| compound | space group | system | method | remark | result |
|---|---|---|---|---|---|
| TiNi2 | Fd-3m | under uniaxial strain of +1.6% in the [001] direction, other dimensions fixed | HSE06 | - | lowest ω_opt(Γ) (< 0 if imaginary) -77.03 1/cm |
| CaAgInSi2 | I-4m2 | - | MACE-MPA-0 (machine-learned potential) | - | lowest ω_opt(Γ) (< 0 if imaginary) 32.76 1/cm |
| LaIn2O4I | P4/mmm | - | r2SCAN | - | lowest ω_opt(Γ) (< 0 if imaginary) -64.53 1/cm |
| Al3PAs2 | I-4m2 | (110) in-plane biaxial strain of +0.8% | r2SCAN | - | lowest ω_opt(Γ) (< 0 if imaginary) 102.0 1/cm; direction-averaged lattice contribution to the thermal conductivity at room temperature 55.52 W m-1 K-1; phonon thermal conductivity κph in the plane normal to c at room temperature 61.86 W m-1 K-1; isotopically pure lattice thermal conductivity κ_pure at room temperature, averaged over x, y and z 55.52 W m-1 K-1 |
| CaAgZn2 | R3m | - | PET-MAD-S 1.6 (machine-learned potential) | - | lowest ω_opt(Γ) (< 0 if imaginary) 59.36 1/cm |
| ordered Sn0.125Ge0.125Si0.75 | P-42m | (001) in-plane biaxial strain of -2.4% | r2SCAN | - | lowest ω_opt(Γ) (< 0 if imaginary) 87.24 1/cm |
| TiNbWAl | P4mm | under 2.5 GPa | r2SCAN | - | lowest ω_opt(Γ) (< 0 if imaginary) 156.2 1/cm |
| CuScS2 | I-42d | - | PBEsol | - | lowest ω_opt(Γ) (< 0 if imaginary) 57.03 1/cm; mean electronic dielectric constant ε∞ 8.679; zero-frequency electronic refractive index (directional average) 2.946 |
| PtNi5 | P-6m2 | - | r2SCAN | doubtful: the run may have ended in a false, metastable or unconverged electronic or spin state | lowest ω_opt(Γ) (< 0 if imaginary) -318.3 1/cm |
| YPdAs | F-43m | - | PET-MAD-S 1.6+D3(BJ) (machine-learned potential) | - | lowest ω_opt(Γ) (< 0 if imaginary) 147.0 1/cm |
| Nb4VN5 | Amm2 | - | MACE-MPA-0 (machine-learned potential) | - | lowest ω_opt(Γ) (< 0 if imaginary) 152.6 1/cm |
| Ag2InBS4 | I-4 | (001) in-plane biaxial strain of +3% | r2SCAN | - | lowest ω_opt(Γ) (< 0 if imaginary) 26.46 1/cm; mean electronic dielectric constant ε∞ 6.782; zero-frequency electronic refractive index (directional average) 2.604 |
| ordered MgP0.5As1.5 | Cmc21 | - | PET-MAD-S 1.6 (machine-learned potential) | - | lowest ω_opt(Γ) (< 0 if imaginary) 47.66 1/cm |
| SrPdRhGe2 | I-4m2 | - | PBEsol | - | lowest ω_opt(Γ) (< 0 if imaginary) 114.1 1/cm; e-ph resistivity at room temperature (I ∥ ab) 30.12 μΩ-cm; phonon-limited resistivity along the c axis at room temperature 27.59 μΩ-cm; electron-phonon mass enhancement parameter λ 0.429; conduction-electron mean free path at room temperature 5.235 nm |
| NbWGe2Si2 | P4mm | - | PBEsol | - | lowest ω_opt(Γ) (< 0 if imaginary) 141.0 1/cm; e-ph resistivity at room temperature (I ∥ ab) 13.00 μΩ-cm; phonon-limited resistivity along the c axis at room temperature 49.26 μΩ-cm; electron-phonon mass enhancement parameter λ 0.189; conduction-electron mean free path at room temperature 13.10 nm |
| ordered ZnS0.5Se0.25Te0.25 | P3m1 | - | Stillinger-Weber (force field) | - | lowest ω_opt(Γ) (< 0 if imaginary) 53.87 1/cm |
| LiRuF6 | P312 | (11-20) in-plane biaxial strain of +2% | PBEsol | - | lowest ω_opt(Γ) (< 0 if imaginary) 107.7 1/cm |
| Sc4AsS4 | I4/m | - | PBEsol | - | lowest ω_opt(Γ) (< 0 if imaginary) 88.74 1/cm; e-ph resistivity at room temperature (I ∥ ab) 32.58 μΩ-cm; phonon-limited resistivity along the c axis at room temperature 28.33 μΩ-cm; electron-phonon mass enhancement parameter λ 0.240; conduction-electron mean free path at room temperature 9.581 nm |
| BeCd4Se5 | R3m | - | r2SCAN | - | lowest ω_opt(Γ) (< 0 if imaginary) 24.25 1/cm |
| GaAs | - | +3.6% uniaxial strain parallel to [111] | LDA | - | lowest ω_opt(Γ) (< 0 if imaginary) 255.3 1/cm |
| Ni2Co3 | R-3m | - | r2SCAN | - | lowest ω_opt(Γ) (< 0 if imaginary) 90.12 1/cm |
| V4Ni | C2/m | - | r2SCAN | - | lowest ω_opt(Γ) (< 0 if imaginary) 132.6 1/cm |
| NaBeP | P-6m2 | - | LDA | - | lowest ω_opt(Γ) (< 0 if imaginary) 152.1 1/cm |
| L21 NbFe2Al | - | (110) in-plane biaxial strain of -2% | PBEsol | - | lowest ω_opt(Γ) (< 0 if imaginary) 240.0 1/cm |
| C10H6B2F4N4 | C2/m | under 6 GPa | rVV10 | - | lowest ω_opt(Γ) (< 0 if imaginary) 102.1 1/cm |
| Ga2AlAsSb2 | P3m1 | - | PBEsol | - | lowest ω_opt(Γ) (< 0 if imaginary) 42.54 1/cm |
| AgIn3As2S2 | P-4m2 | at 3 GPa | r2SCAN | - | lowest ω_opt(Γ) (< 0 if imaginary) 25.57 1/cm |
| ordered Ge1.5Si1.5C | Pmm2 | under 1.5 GPa | r2SCAN | - | lowest ω_opt(Γ) (< 0 if imaginary) 94.99 1/cm |
| MgZn2S3 | P3m1 | using the MgCd2S3 cell parameters | CAM-B3LYP | - | lowest ω_opt(Γ) (< 0 if imaginary) 43.94 1/cm |
| TiTe2 | P63mc | - | HSE06+D3(BJ) | - | lowest ω_opt(Γ) (< 0 if imaginary) 32.19 1/cm |
| ordered CdGe0.5Si0.5N2 | I-4 | - | LDA | - | lowest ω_opt(Γ) (< 0 if imaginary) 127.0 1/cm |
| ordered Mg0.5Zn0.5Se | R-3m | (0001) in-plane biaxial strain of -1% | PBEsol | - | lowest ω_opt(Γ) (< 0 if imaginary) 64.08 1/cm |